Computed values

## C<sub>14</sub>H<sub>4</sub>Br<sub>6</sub>N<sub>4</sub> (space group #2)
HSE06+D3(BJ) results
enthalpy of formation: 0.06 eV/atom

## schafarzikite (FeSb<sub>2</sub>O<sub>4</sub>)
vdW-DF3-opt2 results
enthalpy of formation: -1.30 eV/atom